Simulation summary

| Crystal | Space group | System | Functional | Mean phonon thermal conductivity κ_ph at 300 K from the Peierls-Boltzmann equation with a learned interatomic potential [W/m·K] | Highest principal lattice thermal conductivity at 300 K from the Peierls–Boltzmann equation with a machine-learned force field [W/m·K] | LTC in the most thermally resistive direction at 300 K from the phonon Boltzmann equation with MLIP force constants [W/m·K] | Ratio of maximum to minimum directional lattice thermal conductivity at 300 K from the Boltzmann transport equation with a machine learning interatomic potential | Isotropic average of κ_l at 300 K in the absence of isotopic disorder (MLFF-based Boltzmann transport calculation) [W/m·K] | Phonon ⟨Γ/ω⟩ at 300 K (MLIP, BTE) [%] | experimental value |
|---|---|---|---|---|---|---|---|---|---|---|
| tetragonal lanthanum strontium aluminate | I4mm | temperature: 300 | Boltzmann equation in PET-MAD, on a structure that the potential relaxed and DFT didn't | 7.74 | 8.94 | 5.33 | 1.68 | 7.75 | 2.50 | SrLaAlO4 (I4/mmm): thermal conductivity = 6.1 W/(m K) (single crystal, Yb-doped laser crystal) |